[r2SCAN] Co5 Ru2 [R-3m]: magnetic moment per atom = 1.43 Bohr magnetons per atom
[r2SCAN] Hf5 N5 Sc1 [C2/m]: optical dielectric constant (real part, 633 nm) = -5.7, imaginary part of the dielectric function at 633 nm = 16
[DD-RSH-CAM] ordered Hg0.5Cd0.25Zn0.25S [I-42m], antisite Hg on the Cd sublattice (HgCd) (remark: further charges may be stable): transition level (0/2+) above Ev = 0.22 eV, transition level (0/2+) below Ec = 1.51 eV
[r2SCAN] Ni3 Se4 Sn1 [C2]: principal EFG component Vzz at the Sn site = 0.80 ×10²¹ V/m², asymmetry parameter η of the Sn EFG tensor = 0.72
[HSE06 with spin–orbit coupling] C2 Ca1 N2 O2 [R3c], electrons: absolute Seebeck coefficient S(T = 300 K) at doping level N = 1e+18 cm⁻³ = -738 μV K⁻¹, absolute Seebeck coefficient S(T = 300 K) at doping level N = 1e+19 cm⁻³ = -539 μV K⁻¹, absolute Seebeck coefficient S(T = 300 K) at doping level N = 1e+20 cm⁻³ = -340 μV K⁻¹, absolute Seebeck coefficient S(T = 300 K) at doping level N = 1e+21 cm⁻³ = -137 μV K⁻¹
[r2SCAN+rVV10] Au4 Cl1 P1 [Cmcm]: density = 10.93 g cm⁻³, decomposition energy (negative if stable) = 174 meV/atom, E_coh per atom = 3.40 eV per atom, Fermi-level density of states = 0.32 per eV per atom
[r2SCAN] SrAl2Ge2 [P-3m1]: 400–700 nm absorption cross section per volume of a sphere in water in the small-particle limit = 5.4 μm²/μm³, 700–1350 nm absorption cross section per volume of a sphere in water in the small-particle limit = 0.85 μm²/μm³
[r2SCAN+U] Ni1 O3 Sm1 [Pnma]: energy above the convex hull = 0.0 meV/atom, density = 7.79 g cm⁻³, net moment of the non-4f electrons = 1 μB per formula unit
[HISS] AgCuAu2Sn2 [Cmme], (110) surface, 5.3 Å film (remark: doubtful: it includes the strain energy of another functional's geometry): specific surface energy = 0.62 J/m^2
[r2SCAN with HSE06 band edges] Ru2Si/zinc selenide (110) Schottky contact (remark: this method failed a lab check: a barrier's change between two contacts on one III–V crystal; this method failed a lab check: a barrier's change between two nitrides or other such compounds on Si or Ge): n-type Schottky barrier height = 0.91 eV, p-type Schottky barrier height = 1.38 eV
[r2SCAN] Au1 Hg2 Na8 [C2/m]: optical dielectric constant (real part, 633 nm) = -14, imaginary part of the dielectric function at 633 nm = 8.0
[PBEsol+D3(BJ)] Ca6 Cd2 N1 [Fm-3m], +1% (111) biaxial strain, out-of-plane dimension fixed: electronic DOS in a window of about ±0.2 eV centered on the Fermi energy = 0.830 states/eV per atom